Computed values

We ran r²SCAN+rVV10 on cobalt palladium selenide (CoPd2Se6) (C2/m) and found that its unscreened plasma energy of free electrons is 2.54 eV, its least unscreened plasma energy over polarisations is 1.51 eV, its lowest plasmon is 20.18 eV, its sunlight absorbed by an opaque piece is 48 %, its daylight through a 10 nm film is 23 % and its width of hyperbolic range is 0.00 eV.